* Ba<sub>2</sub>AcPaAs<sub>4</sub> (space group P2/m, no. 10): r²SCAN+rVV10 avg. Bader charge (Ba) 1.32 e, avg. Bader charge (Ac) 1.81 e, avg. Bader charge (Pa) 1.93 e, avg. Bader charge (As) -1.60 e